PdGa2F8 [#12] by rev-vdW-DF2 => cell volume V 265.8 Å³, number of atoms in the cell 22
Mn3FeGe3 [#63] by r²SCAN => unit cell volume 817.0 Å³, number of formula units Z 8
In6P3BiSb2 [#156] by PBEsol => cell volume V 363.5 Å³, number of atoms in the cell 12, volume per atom 30.29 Å³
RbAuS [#63] by r²SCAN => unit-cell volume (Z = 4) 363.2 Å³
Ni2Ge [Pnma] by PET-OMat-S (machine-learned potential) => unit-cell volume 142.8 Å³, number of atoms in the cell 12
Rb2Sr4PbBi2 [#139] by r²SCAN => unit-cell volume 848.0 Å³, number of atoms in the cell 18
Mn4Fe4Ni [#139] by MACE-MPA-0 (machine-learned potential) => volume of the conventional unit cell (Z = 2) 209.2 Å³, volume per atom 11.62 Å³
Ti3Pd4Si4 [Immm] by PBEsol => volume of the unit cell (Z = 2) 324.4 Å³
BaMgF4 [Cmc21] by SCAN => unit-cell volume 342.5 Å³, number of atoms in the cell 24
TiPtTe4 [#164] by r²SCAN+D3(BJ)-ATM => volume of the conventional unit cell (Z = 1) 160.7 Å³
Ba2CrWO6 [#139] by r²SCAN+U => unit cell volume (20 atoms) 259.2 Å³, volume per atom 12.96 Å³
K4MgP2 [#166] by r²SCAN+rVV10 => volume of the unit cell (hexagonal axes, Z = 3) 754.5 Å³
gallium orthovanadate (GaVO4) [#63] by PBEsol+U => cell volume V (24 atoms) 276.4 Å³
HfVGa [P4/nmm] by r²SCAN => unit-cell volume 100.2 Å³, number of atoms in the cell 6, volume per atom 16.70 Å³
AgBi2GaO5 [#2] by r²SCAN+rVV10 => unit-cell volume 1061 Å³, number of formula units Z 8, volume per atom 14.73 Å³
KCr3O8 [C2/m] by r²SCAN => conventional cell volume (24 atoms) 354.7 Å³
TaNbN2 [#38] by MACE-MPA-0 (machine-learned potential) => volume of the unit cell 261.8 Å³, number of formula units Z 6, volume per atom 10.91 Å³
Ba2BiInS5 [#36] by HSE06 => unit cell volume 995.4 Å³, number of formula units Z 4
zinc dioxide (ZnO2) [#141] by PBEsol => volume of the unit cell 141.1 Å³, number of formula units Z 4
CuCoP [#216] by HSE06 => conventional cell volume 144.8 Å³, number of formula units Z 4
LiIn2BiS2 [I-4m2] by PBEsol => unit cell volume 319.3 Å³, number of formula units Z 2
Pb2SbTaS6 [#12] by SevenNet-l3i5 (machine-learned potential) => unit cell volume (Z = 2) 500.5 Å³
La4PdSe3 [#13] by r²SCAN+rVV10 => unit cell volume 451.5 Å³, number of formula units Z 2
FeS2O7 [C2] by r²SCAN+U => volume of the conventional unit cell (Z = 2) 250.6 Å³